We ran MACE-MPA-0 (machine-learned potential) on trigonal Ga2VTi3N2 in P3m1, #156 and found that its unit cell volume (Z = 1) is 101.8 Å³.
We ran DFT-PBEsol on ScPtNiGa in P-6m2 and found that its unit cell volume (Z = 2) is 123.7 Å³.
We ran r2SCAN+SOC on MgBe5S2Te4 in P3m1 and found that its conventional cell volume is 256.8 Å³, its number of formula units Z is 1 and its volume per atom is 21.40 Å³.
When cubic MnKCl3 is calculated with r2SCAN+U, the volume of the unit cell is 126.9 Å³ and the number of formula units Z is 1.
We ran DFT-r2SCAN on orthorhombic PtRhB in Fdd2, #43 and found that its conventional cell volume (Z = 16) is 587.5 Å³.
When cubic Hf3MgN4 in Pm-3m, #221 is calculated with DFT-r2SCAN, the volume of the conventional unit cell (8 atoms) is 90.24 Å³.
We ran DFT-PBEsol on rhombohedral ordered Cd0.5Zn0.5S in R3m, #160 and found that its conventional cell volume (hexagonal axes) is 263.1 Å³ and its number of atoms in the cell is 12.
We ran DFT-r2SCAN on rhombohedral Hg3Mg2S2Te3 in R3m, #160 and found that its cell volume (hexagonal axes) is 917.8 Å³ and its number of formula units Z is 3.
We ran r2SCAN+rVV10 on orthorhombic LiN4H12B in Pca21, #29 and found that its conventional cell volume is 552.2 Å³ and its number of formula units Z is 4.
We ran SevenNet-l3i5 (machine-learned potential) on cubic PbHfSrBaO6 in F-43m, #216 and found that its unit-cell volume (Z = 4) is 610.8 Å³ and its volume per atom is 15.27 Å³.
We ran DFT-r2SCAN on tetragonal ordered KBr0.2I0.8 in I4/mmm, #139 and found that its cell volume V (20 atoms) is 860.5 Å³.
We ran DFT (LDA) on trigonal MoWS2Se2 in P3m1, #156 and found that its volume of the unit cell is 108.7 Å³ and its number of formula units Z is 1.